DFT results

formula & symmetry & functional & result \\
\hline
PtNiSi4 & R-3m & LDA & cell volume (hexagonal axes) 257.2 Å³; number of formula units Z 3 \\
Fe2Na3O5 & P1 & r2SCAN & conventional cell volume 127.2 Å³; number of formula units Z 1; volume per atom 12.72 Å³ \\
InLiO & P4/mmm & PBE & unit cell volume (Z = 1) 41.96 Å³ \\
RbLuTe2 & P63/mmc & CAM-B3LYP+SOC & unit-cell volume (Z = 2) 296.3 Å³ \\
CrK2MnN4 & C2 & r2SCAN & unit cell volume 488.3 Å³; number of formula units Z 4 \\
TlAlGeO4 & Pna21 & HSE06 & volume of the conventional unit cell (28 atoms) 454.4 Å³ \\
FeMnSn4 & I422 & PBEsol & conventional cell volume 220.7 Å³; number of formula units Z 2 \\
ZrTi3Se8 & P-3m1 & r2SCAN+D3(BJ) & volume of the unit cell 272.6 Å³; number of formula units Z 1 \\
S2Te & Fdd2 & r2SCAN & conventional cell volume (24 atoms) 671.3 Å³ \\
BiLaLi2S4 & P2/m & MACE-MPA-0 (machine-learned potential) & unit cell volume (Z = 1) 180.0 Å³ \\
Ag4AlMg3 & I4/mmm & SG4 & volume of the conventional unit cell 274.2 Å³; number of atoms in the cell 16 \\
CdO4Zn3 & P-4m2 & HSE06 & unit cell volume 103.3 Å³; number of formula units Z 1 \\
antifluorite Li2Te & Fm-3m & WC & unit cell volume 276.4 Å³; number of atoms in the cell 12 \\
AuMoTi2 & P4/mmm & PET-OMAD-S (machine-learned potential) & volume of the conventional unit cell (Z = 1) 63.25 Å³ \\
Co2LaNaO5 & P21/m & r2SCAN & unit cell volume 403.2 Å³; number of formula units Z 4 \\
AlGaGdLuO6 & P21 & HSE06 & unit cell volume (Z = 2) 211.4 Å³ \\
GeAl2O4 & Ama2 & MACE-MPA-0 (machine-learned potential) & volume of the unit cell 407.3 Å³; number of atoms in the cell 28; volume per atom 14.55 Å³ \\
Ge2Pd2Sr & P4/nmm & r2SCAN & cell volume V 198.0 Å³; number of atoms in the cell 10 \\
sudburyite (PdSb) & - & r2SCAN+rVV10 & unit cell volume 81.40 Å³; number of formula units Z 2 \\
TiVF6 & R3 & r2SCAN+U & volume of the unit cell (hexagonal axes) 328.3 Å³; number of atoms in the cell 24; volume per atom 13.68 Å³ \\
Lu2BN2 & Cmcm & r2SCAN & unit cell volume 237.4 Å³; number of formula units Z 4 \\
Si & P41212 & r2SCAN+rVV10 & unit cell volume (20 atoms) 410.0 Å³; volume per atom 20.50 Å³ \\
Au2ScZn4 & P42/mnm & r2SCAN & unit cell volume (Z = 2) 234.8 Å³; volume per atom 16.77 Å³ \\
Al2Nb6Ni & P-62m & r2SCAN & unit-cell volume 152.7 Å³; number of formula units Z 1 \\